Simulation summary

Task: estimate the r²SCAN with spin–orbit coupling result for monoclinic InAsS in #11 (remark: The undoped crystal's own electrons and holes change the coefficient by 10 μV/K or more up to 10²⁰ per cm³ at 300 K, up to 10²⁰ at 600 K and up to 10²⁰ at 900 K, and the second set's often at heavier doping and lower temperature too. Those values, of which some even have their sign reversed, hang on the overlap, and on giving electrons and holes the same relaxation time. r2SCAN can close a real gap. HSE06 gives these bands no gap).
Answer: undoped σ/τ along the least conducting axis at 300 K 13 ×10¹⁸ per Ω m s, undoped σ/τ along the least conducting axis at 600 K 16 ×10¹⁸ per Ω m s and undoped σ/τ along the least conducting axis at 900 K 21 ×10¹⁸ per Ω m s

Task: estimate the r²SCAN result for rhombohedral Ba8W3Re2O24 in #166.
Answer: barium 5p occupation number per atom 5.9, E_F-referenced center of mass of the occupied Ba 5p partial DOS -11.73 eV, tungsten 5d occupation number per atom 3.1, E_F-referenced center of mass of the occupied W 5d partial DOS -5.10 eV, rhenium 5d occupation number per atom 3.8 and E_F-referenced center of mass of the occupied Re 5d partial DOS -7.14 eV

Q: What does PBEsol+DMFT at 600 K give for monoclinic Ba2Sr2MnFeTaWO12 in #9 (double counting: following, kelvin: 600)?
A: The magnetic-ion character at the poorer band edge in DMFT, set to 0 if gapless or if a wide band determines the gap is 0.00 %.

Task: estimate the r²SCAN result for monoclinic Sr3RhSn3 in #12.
Answer: mean Bader charge on strontium atoms 1.34 e, mean Bader charge on rhodium atoms -1.18 e and mean Bader charge on tin atoms -0.95 e